Calculated properties

r²SCAN run on monoclinic VFeEu2O6 (P21/c), 151Eu Mössbauer spectrum finished: isomer shift against EuF3 (Eu) = -5.6 mm/s